First-principles data

According to AMSET (r2SCAN's bands fitted to HSE06's, with spin-orbit coupling), CdZnTe2 (#115) (temperature: 300, bands: hse06, carriers: electrons, doping: 19) has an n-type Seebeck coefficient S (10¹⁹ cm⁻³, 300 K, AMSET) of -83 μV K⁻¹, a maximum n-type power factor at 300 K (AMSET) of 7.0 μW/(cm K²) and a peak n-type ZT at 300 K with an assumed lattice thermal conductivity of 0.17.